First-principles data

crystal & symmetry & case & observed & theory & remark & result \\
\hline
V3SiC2 & #194 & - & - & DFT (r2SCAN) & - & shear modulus 132 GPa; Young's modulus 333 GPa; Poisson ratio 0.27; density 5.43 g/cm³; hydrostatic bulk modulus 236 GPa; universal anisotropy index 0.39 \\
CdRuPdIn & #216 & constrained to the MgRuPdIn lattice & - & HISS+SOC & - & density of states within about 0.2 eV of the Fermi level 0.297 states/eV per atom; mean Fermi velocity 7.410 10⁵ m/s \\
chalcopyrite BeSiN2 & - & -1% isotropic strain within the (110) plane & - & PET-MAD-S 1.6 (machine-learned potential) & - & energy relative to the unstrained cell 2.844 meV/atom; mean in-plane stress, positive in tension -5.779 GPa \\
BaCaCuF7 & #14 & - & - & DFT (r2SCAN) & - & bulk modulus 60 GPa \\
Ba2Zn2SnAs & #187 & - & - & MACE-MPA-0 (machine-learned potential) & - & lowest optical phonon at the zone centre (negative if imaginary) 58.84 cm⁻¹ \\
ZrV2B2 & #139 & - & - & DFT (r2SCAN) & - & absorption of a small sphere in water (400 to 700 nm) 12 μm²/μm³; absorption of a small sphere in water (700 to 1350 nm) 5.9 μm²/μm³ \\
TaRuSb & F-43m & (111) surface, ending in Sb over Ru, from the bulk band edges & - & DFT (r2SCAN) & - & surface ionization energy 5.00 eV \\
BiScS2 & #1 & T = 300 K & - & r2SCAN+rVV10 & - & lattice thermal conductivity 1.7 W/(m K); isotopically pure lattice thermal conductivity 1.7 W/(m K); lattice thermal conductivity in 100 nm grains 1.5 W/(m K); lattice thermal diffusivity 1.1 mm²/s; isochoric heat capacity 1.53 MJ/(m³ K); heat capacity weighted anharmonic linewidth percent of frequency 4.6 \\
BaMg3Rh & Pm-3m & - & - & DFT (r2SCAN) & - & colour CIELAB (L*) 72; colour CIELAB (a*) -3; colour CIELAB (b*) 0.00; colour CIELAB (C*) 3 \\
LaIr2Ge4 & Pnma & - & - & DFT (r2SCAN) & - & electrons per atom (filled shells, Ge 4s) 1.4; band centre from the Fermi level (filled shells, Ge 4s) -8.83 eV; electrons per atom (filled shells, Ge 4p) 2.5; band centre from the Fermi level (filled shells, Ge 4p) -3.74 eV \\
K2TiSi3O9 & #176 & - & - & DFT (r2SCAN) & - & nearest neighbours (Si–O) 1.60 Å; nearest neighbours (Ti–O) 1.95 Å; nearest neighbours (K–O) 2.78 Å \\
TiTaFeRu & P4mm & - & - & DFT (r2SCAN) & - & log moment slope with log volume 3.06; hydrostatic bulk modulus 209 GPa \\
La2Pd3Zn & #69 & - & - & DFT (r2SCAN) & - & field gradient Vzz (Zn) 8.42 ×10²¹ V/m²; field gradient's asymmetry (Zn) 0.15; quadrupole coupling size (Zn) 24.8 MHz; highest NQR line (Zn) 7.42 MHz \\
Eu4Re6O19 & #197 & - & - & DFT (r2SCAN) & - & electrons per atom (filled shells, O 2p) 4.8; band centre from the Fermi level (filled shells, O 2p) -4.95 eV \\
BaYSi4 & #55 & - & - & DFT (r2SCAN) & - & volume 22.9 Å³/atom \\
LaScZn2Al2 & #164 & - & - & DFT (r2SCAN) & - & log moment slope with log volume -0.29; hydrostatic bulk modulus 73.7 GPa \\
La2Pt4ZnGa3 & #115 & - & - & DFT (r2SCAN) & - & volume 19.4 Å³/atom \\
Heusler Ni2HfSn & - & - & Debye temperature 280 K (Heusler) & DFT (PBE) & - & longitudinal speed of sound 4.43 km/s; transverse speed of sound 2.07 km/s; Debye temperature 274 K \\
HfZrO4 & Pc & Sc on Hf's site next to Ti on Hf's site, an ordered alloy & - & hybrid DFT (HSE06) & - & binding energy (positive if they attract) (Fermi level at mid-gap) 0.08 eV; binding energy (positive if they attract) (Fermi level at the conduction band's bottom) -0.26 eV; binding energy (positive if they attract) (between neutral defects) 0.14 eV \\
tetragonal Er2Ge2O7 & - & Er vacancy (VEr) & - & r2SCAN with HSE06 band edges & - & emission width at 300 K (electron capture at charge -2) 0.74 eV \\
tungstenite (WS2) & #194 & Ni incorporated on the W sublattice (NiW) & - & r2SCAN+rVV10 with HSE06 band edges & - & unpaired electrons (charge +1) 1; unpaired electrons (charge 0) 0.00; unpaired electrons (charge -1) 1; unpaired electrons (charge -2) 0.00 \\
Tl2IBr & P4/mmm & - & - & r2SCAN shifted to the HSE06 gap+SOC & - & calculated onset above band gap 0.36 eV; onset of direct absorption at 10 per μm 3.06 eV; direct absorption at 589 nm 0.27 per μm; efficiency of an ideal solar cell 0.5 μm thick by direct absorption 15.1 % \\
Au2P3 & #12 & holes & - & r2SCAN+SOC & The undoped crystal's own electrons and holes change the coefficient by 10 μV/K or more up to 10²⁰ per cm³ at 300 K, up to 10²⁰ at 600 K and up to 10²⁰ at 900 K, and the second set's often at heavier doping and lower temperature too. Those values hang on the overlap, and on giving electrons and holes the same relaxation time. r2SCAN can close a real gap. HSE06 gives these bands no gap & highest power factor over relaxation time (300 K) 6.4 ×10¹⁰ W/(m K² s); highest power factor over relaxation time (600 K) 17 ×10¹⁰ W/(m K² s); highest power factor over relaxation time (900 K) 26 ×10¹⁰ W/(m K² s) \\
ordered TiIn0.5Ga0.5 & #123 & - & - & DFT (r2SCAN) & - & lattice constant a 2.900 Å; lattice constant c 8.172 Å; density 6.771 g/cm³; mean distance to the nearest neighbour 2.797 Å \\
Li4RhSnO6 & #5 & - & - & r2SCAN shifted to the HSE06 gap & - & calculated onset above band gap 0.04 eV; onset of direct absorption at 10 per μm 1.95 eV; efficiency of an ideal solar cell 0.5 μm thick by direct absorption 20.8 % \\
KInGe & #129 & - & - & DFT (r2SCAN) & - & volume 29.2 Å³/atom \\
Zr3CNS & #164 & - & - & DFT (r2SCAN) & - & plasma frequency 3.11 eV; rms Fermi velocity 4.30 ×10⁵ m/s; resistivity times mean free path 23.8 ×10⁻¹⁶ Ω m²; lowest plasma frequency 2.90 eV; highest plasma frequency 3.21 eV; resistivity times mean free path along best axis 22.2 ×10⁻¹⁶ Ω m² \\
LaNi2P4 & I4/mmm & - & - & DFT (r2SCAN) & - & calculated band gap 0.00 eV \\
Li2BeSiS4 & #82 & - & - & DFT (r2SCAN) & - & elastic constant (C16) -0.6 GPa \\
Ta6Ru7 & R-3m & neutral Ru vacancy (6-fold site), 52-atom cell & - & DFT (PBEsol) & - & density of states within about 0.4 eV of the Fermi level 1.111 states/eV per atom \\
BaSr3SbBr5 & #44 & -0.8% isotropic strain within the (010) plane & - & DFT (PBEsol) & doubtful & mean electronic relative permittivity 4.459; long-wavelength refractive index (mean over directions) 2.112 \\
Sn2Se3 & P-3m1 & - & - & rev-vdW-DF2 & doubtful: it includes the strain energy of another functional's geometry & formation energy -0.39 eV/atom \\